DFT results

In4Y2O9 in No. 8 by PBEsol → cell volume V (Z = 2) 381.7 Å³